DFT results

tetragonal CaTi5Pd2 in P4/mmm, #123 was studied in r²SCAN, where its cell volume equals 145.2 Å³, its number of formula units Z equals 1 and its volume per atom equals 18.15 Å³.